Computed values

When trigonal NaLiSc2S4 (P3m1) is calculated with sX-LDA, the calculated lowest direct band-gap energy E_dir is 3.191 eV.
When C3H12AlN (R3m) is calculated with revPBE0, the calculated lowest direct band-gap energy E_dir is 7.713 eV.